DFT results

AsCaSe$_3$ [P1] by r2SCAN+rVV10 -> conduction-band density-of-states effective mass 1.1 mₑ, N$_C$ (300 K) 2.9e+19 cm^-3, gap to the next-higher conduction band 0.78 eV, hole effective mass m$_h$* 1.1 mₑ, valence-band density-of-states effective mass 1.8 mₑ, VB effective density of states at room temperature 6.2e+19 cm^-3
As$_2$O$_7$Sn [P2$_1$/c] by DFT (r2SCAN) -> conduction-band density-of-states effective mass 0.48 mₑ, N$_C$ (300 K) 8.4e+18 cm^-3, gap to the next-higher conduction band 0.83 eV, hole effective mass m$_h$* 14 mₑ, valence-band density-of-states effective mass 13 mₑ, VB effective density of states at room temperature 1.2e+21 cm^-3
Zn4TeSe3 [R3m] by r2SCAN+rVV10 -> conduction-band density-of-states effective mass 0.13 mₑ, N$_C$ (300 K) 1.1e+18 cm^-3, gap to the next-higher conduction band 0.86 eV, hole effective mass m$_h$* 0.65 mₑ, valence-band density-of-states effective mass 1.7 mₑ, VB effective density of states at room temperature 5.7e+19 cm^-3
Mn4B2S6O25 [P-3] by r2SCAN+U -> conduction-band density-of-states effective mass 11 mₑ, N$_C$ (300 K) 9.5e+20 cm^-3, CB1–CB2 separation within the CBM spin channel 0.00 eV, separation between the spin-up and spin-down conduction band minima 0.05 eV, hole effective mass m$_h$* 21 mₑ, valence-band density-of-states effective mass 15 mₑ
Li3Y3ZrO8 [C222] by DFT (r2SCAN) -> conduction-band density-of-states effective mass 0.93 mₑ, N$_C$ (300 K) 2.2e+19 cm^-3, gap to the next-higher conduction band 0.10 eV, hole effective mass m$_h$* 3.4 mₑ, valence-band density-of-states effective mass 4.4 mₑ, VB effective density of states at room temperature 2.3e+20 cm^-3
lithium zinc cobalt fluoride Li$_2$ZnCoF$_6$ [R3] by r2SCAN+U -> conduction-band density-of-states effective mass 49 mₑ, N$_C$ (300 K) 8.6e+21 cm^-3, CB1–CB2 separation within the CBM spin channel 0.51 eV, separation between the spin-up and spin-down conduction band minima 0.32 eV, hole effective mass m$_h$* 24 mₑ, valence-band density-of-states effective mass 21 mₑ
C$_{18}$H$_{16}$ClN$_2$OP [P$\bar{1}$] by r2SCAN+rVV10 -> conduction-band density-of-states effective mass 12 mₑ, N$_C$ (300 K) 1e+21 cm^-3, gap to the next-higher conduction band 0.00 eV, hole effective mass m$_h$* 12 mₑ, valence-band density-of-states effective mass 9.5 mₑ, VB effective density of states at room temperature 7.4e+20 cm^-3
lithium manganese chloride Li$_3$MnCl$_6$ [P2$_1$/c] by r2SCAN+U -> conduction-band density-of-states effective mass 14 mₑ, N$_C$ (300 K) 1.4e+21 cm^-3, CB1–CB2 separation within the CBM spin channel 2.44 eV, hole effective mass m$_h$* 7.2 mₑ, valence-band density-of-states effective mass 11 mₑ, VB effective density of states at room temperature 8.9e+20 cm^-3
yttrium nickel manganese oxide Y$_4$Ni$_3$MnO$_{12}$ [P$\bar{1}$] by r2SCAN+U -> conduction-band density-of-states effective mass 1.6 mₑ, N$_C$ (300 K) 4.9e+19 cm^-3, CB1–CB2 separation within the CBM spin channel 0.19 eV, separation between the spin-up and spin-down conduction band minima 1.23 eV, hole effective mass m$_h$* 1.2 mₑ, valence-band density-of-states effective mass 1.1 mₑ
LaO$_4$Pr$_2$Se$_3$Sm [Amm2] by DFT (r2SCAN) -> conduction-band density-of-states effective mass 0.76 mₑ, N$_C$ (300 K) 1.7e+19 cm^-3, gap to the next-higher conduction band 1.35 eV, hole effective mass m$_h$* 0.87 mₑ, valence-band density-of-states effective mass 1.2 mₑ, VB effective density of states at room temperature 3.3e+19 cm^-3
barium osmium fluoride BaOsF$_6$ [R$\bar{3}$] by DFT (r2SCAN) -> conduction-band density-of-states effective mass 27 mₑ, N$_C$ (300 K) 3.5e+21 cm^-3, CB1–CB2 separation within the CBM spin channel 0.00 eV, separation between the spin-up and spin-down conduction band minima 2.34 eV, hole effective mass m$_h$* 20 mₑ, valence-band density-of-states effective mass 19 mₑ
C$_8$H$_4$N$_4$S$_2$ [P2$_1$/c] by r2SCAN+rVV10 -> conduction-band density-of-states effective mass 2.1 mₑ, N$_C$ (300 K) 7.4e+19 cm^-3, gap to the next-higher conduction band 0.00 eV, hole effective mass m$_h$* 2.3 mₑ, valence-band density-of-states effective mass 2.2 mₑ, VB effective density of states at room temperature 8.3e+19 cm^-3
C$_{10}$H$_{12}$CoN$_2$O$_6$S [C2/c] by r2SCAN+rVV10 -> conduction-band density-of-states effective mass 19 mₑ, N$_C$ (300 K) 2.1e+21 cm^-3, CB1–CB2 separation within the CBM spin channel 0.00 eV, valence-band density-of-states effective mass 26 mₑ, VB effective density of states at room temperature 3.2e+21 cm^-3, VB1–VB2 splitting in the spin channel of the VBM 0.01 eV
mercury beryllium sulfide HgBeS$_2$ [P$\bar{4}$m2] by DFT (r2SCAN) -> conduction-band density-of-states effective mass 0.20 mₑ, N$_C$ (300 K) 2.2e+18 cm^-3, gap to the next-higher conduction band 2.35 eV, hole effective mass m$_h$* 0.75 mₑ, valence-band density-of-states effective mass 1.4 mₑ, VB effective density of states at room temperature 4.1e+19 cm^-3
K3AgNp2O9 [P-3m1] by DFT (r2SCAN) -> conduction-band density-of-states effective mass 30 mₑ, N$_C$ (300 K) 4.2e+21 cm^-3, gap to the next-higher conduction band 0.00 eV, hole effective mass m$_h$* 4.8 mₑ, valence-band density-of-states effective mass 9.6 mₑ, VB effective density of states at room temperature 7.5e+20 cm^-3
Bi$_2$CaO$_6$Te [R3] by DFT (r2SCAN) -> conduction-band density-of-states effective mass 4.3 mₑ, N$_C$ (300 K) 2.2e+20 cm^-3, gap to the next-higher conduction band 0.47 eV, hole effective mass m$_h$* 1.2 mₑ, valence-band density-of-states effective mass 1.3 mₑ, VB effective density of states at room temperature 3.8e+19 cm^-3
zirconium tribromide (ZrBr$_3$) [P6$_3$/mcm] by r2SCAN+rVV10 -> conduction-band density-of-states effective mass 3.4 mₑ, N$_C$ (300 K) 1.6e+20 cm^-3, CB1–CB2 separation within the CBM spin channel 0.00 eV, hole effective mass m$_h$* 0.16 mₑ, valence-band density-of-states effective mass 2.3 mₑ, VB effective density of states at room temperature 8.6e+19 cm^-3
calcium magnesium nitride Ca$_2$MgN$_2$ [P2$_1$/c] by DFT (r2SCAN) -> conduction-band density-of-states effective mass 0.30 mₑ, N$_C$ (300 K) 4.2e+18 cm^-3, gap to the next-higher conduction band 1.14 eV, hole effective mass m$_h$* 1.5 mₑ, valence-band density-of-states effective mass 2.4 mₑ, VB effective density of states at room temperature 9.3e+19 cm^-3
Ag$_2$F$_2$O$_6$Se$_2$Zr [Cmce] by DFT (r2SCAN) -> conduction-band density-of-states effective mass 0.93 mₑ, N$_C$ (300 K) 2.3e+19 cm^-3, gap to the next-higher conduction band 0.26 eV, hole effective mass m$_h$* 2.9 mₑ, valence-band density-of-states effective mass 3.0 mₑ, VB effective density of states at room temperature 1.3e+20 cm^-3
Na3Ag(NO3)4 [R32] by DFT (r2SCAN) -> conduction-band density-of-states effective mass 2.2 mₑ, N$_C$ (300 K) 8.4e+19 cm^-3, gap to the next-higher conduction band 0.70 eV, hole effective mass m$_h$* 5.9 mₑ, valence-band density-of-states effective mass 13 mₑ, VB effective density of states at room temperature 1.1e+21 cm^-3
calcium niobium nitride CaNb$_2$N$_4$ [Cmcm] by DFT (r2SCAN) -> conduction-band density-of-states effective mass 0.68 mₑ, N$_C$ (300 K) 1.4e+19 cm^-3, gap to the next-higher conduction band 0.50 eV, hole effective mass m$_h$* 0.55 mₑ, valence-band density-of-states effective mass 0.52 mₑ, VB effective density of states at room temperature 9.4e+18 cm^-3
rubidium silver neodymium chloride RbAgNdCl$_5$ [C2/c] by r2SCAN+rVV10 -> conduction-band density-of-states effective mass 0.80 mₑ, N$_C$ (300 K) 1.8e+19 cm^-3, gap to the next-higher conduction band 0.22 eV, hole effective mass m$_h$* 3.9 mₑ, valence-band density-of-states effective mass 3.0 mₑ, VB effective density of states at room temperature 1.3e+20 cm^-3
F$_2$O$_4$SeSr$_2$ [C2/c] by DFT (r2SCAN) -> conduction-band density-of-states effective mass 0.65 mₑ, N$_C$ (300 K) 1.3e+19 cm^-3, gap to the next-higher conduction band 1.18 eV, hole effective mass m$_h$* 3.1 mₑ, valence-band density-of-states effective mass 5.7 mₑ, VB effective density of states at room temperature 3.4e+20 cm^-3
Li$_4$MnO$_7$Si$_2$ [Cc] by r2SCAN+U -> conduction-band density-of-states effective mass 0.34 mₑ, N$_C$ (300 K) 5e+18 cm^-3, CB1–CB2 separation within the CBM spin channel 1.83 eV, separation between the spin-up and spin-down conduction band minima 0.49 eV, hole effective mass m$_h$* 11 mₑ, valence-band density-of-states effective mass 7.7 mₑ
Cl$_5$O$_2$U$_2$ [Cmmm] by r2SCAN+U -> conduction-band density-of-states effective mass 7.6 mₑ, N$_C$ (300 K) 5.2e+20 cm^-3, CB1–CB2 separation within the CBM spin channel 0.94 eV, hole effective mass m$_h$* 4.2 mₑ, valence-band density-of-states effective mass 8.7 mₑ, VB effective density of states at room temperature 6.5e+20 cm^-3
lithium promethium holmium telluride Li$_3$PmHo$_2$Te$_6$ [C2/m] by r2SCAN+rVV10 -> conduction-band density-of-states effective mass 1.1 mₑ, N$_C$ (300 K) 2.7e+19 cm^-3, gap to the next-higher conduction band 0.39 eV, hole effective mass m$_h$* 0.56 mₑ, valence-band density-of-states effective mass 1.4 mₑ, VB effective density of states at room temperature 4.4e+19 cm^-3
BrO$_2$SrTl [P2$_1$/m] by r2SCAN+rVV10 -> conduction-band density-of-states effective mass 0.57 mₑ, N$_C$ (300 K) 1.1e+19 cm^-3, gap to the next-higher conduction band 1.44 eV, hole effective mass m$_h$* 4.1 mₑ, valence-band density-of-states effective mass 8.6 mₑ, VB effective density of states at room temperature 6.3e+20 cm^-3
CsH$_5$O$_8$P$_2$ [P2$_1$/c] by DFT (r2SCAN) -> conduction-band density-of-states effective mass 0.51 mₑ, N$_C$ (300 K) 9e+18 cm^-3, gap to the next-higher conduction band 1.18 eV, hole effective mass m$_h$* 30 mₑ, valence-band density-of-states effective mass 18 mₑ, VB effective density of states at room temperature 1.9e+21 cm^-3
high-temperature yttrium borohydride by DFT (r2SCAN) -> conduction-band density-of-states effective mass 3.7 mₑ, N$_C$ (300 K) 1.8e+20 cm^-3, gap to the next-higher conduction band 0.00 eV, hole effective mass m$_h$* 1.4 mₑ, valence-band density-of-states effective mass 3.0 mₑ, VB effective density of states at room temperature 1.3e+20 cm^-3
PtSnS [P213] by DFT (r2SCAN) -> conduction-band density-of-states effective mass 4.3 mₑ, N$_C$ (300 K) 2.2e+20 cm^-3, gap to the next-higher conduction band 0.07 eV, hole effective mass m$_h$* 0.39 mₑ, valence-band density-of-states effective mass 2.2 mₑ, VB effective density of states at room temperature 8.2e+19 cm^-3
barium strontium titanium oxide Ba$_2$SrTi$_3$O$_9$ [Cmm2] by DFT (r2SCAN) -> conduction-band density-of-states effective mass 1.3 mₑ, N$_C$ (300 K) 3.5e+19 cm^-3, gap to the next-higher conduction band 0.28 eV, hole effective mass m$_h$* 1.5 mₑ, valence-band density-of-states effective mass 3.0 mₑ, VB effective density of states at room temperature 1.3e+20 cm^-3
CaMnF6 [Fm-3m] by r2SCAN+U -> conduction-band density-of-states effective mass 9.0 mₑ, N$_C$ (300 K) 6.8e+20 cm^-3, CB1–CB2 separation within the CBM spin channel 0.00 eV, hole effective mass m$_h$* 5.9 mₑ, valence-band density-of-states effective mass 7.4 mₑ, VB effective density of states at room temperature 5e+20 cm^-3